According to r2SCAN meta-GGA, VPt6Sn [P4/mmm] has a field gradient Vzz (V) of -3.14 ×10²¹ V/m², a field gradient's asymmetry (V) of 0.00, a quadrupole coupling size (V) of 3.95 MHz, a highest NQR line (V) of 0.846 MHz, a field gradient Vzz (Sn) of 2.61 ×10²¹ V/m² and a field gradient's asymmetry (Sn) of 0.00.
At the r2SCAN meta-GGA level, Ca2MgAu4Si3 [P-4m2] shows a calculated band gap with spin-orbit coupling of 0.00 eV.
According to PBEsol+DMFT, Pd4Ni [Immm] has a largest lasting moment of a d shell in the paramagnet of 0.776 μB and a largest instantaneous moment of a d shell of 1.059 μB.
At the r2SCAN with HSE06 band edges level, F at the O position (F_O) in Sr3GeO5 [P4/ncc] (4c site at fractional coordinates (0.25, 0.25, 0.29), growth optimized for forming this defect) shows a formation energy with Fermi level at valence band top (charge +1) of -2.90 eV and a formation energy with Fermi level at valence band top (charge -1) of 5.49 eV.
According to MACE-MPA-0 (machine-learned potential), YScCu2O2Se2 [P4mm] has a lowest optical phonon at the zone centre (negative if imaginary) of 27.45 cm⁻¹.
According to r2SCAN meta-GGA, ZnRuO4 [P2/c] (T = 300 K) has a median speed (heat carriers along the best direction) of 2.6 km/s and a median lifetime (heat carriers along the best direction) of 4.8 ps.
At the r2SCAN+rVV10 level, NiPd2Se6 [C2/m] shows an absorption of a small sphere in water (400 to 700 nm) of 16 μm²/μm³ and an absorption of a small sphere in water (700 to 1350 nm) of 4.3 μm²/μm³.
At the r2SCAN + SOC level, Cr2FeIrN [Pmm2] shows an orbital moments (spins along c, Fe) of 0.040 μB.